DFT results

Calculations on Sr2GaTaO6 [I4/m] with r2SCAN yield a volume of the conventional unit cell of 245.6 Å³ and a number of formula units Z of 2.

With r2SCAN-L, we obtain for ilmenite-type ZnSiO3 [R-3] a unit cell volume (hexagonal axes, 30 atoms) of 272.6 Å³.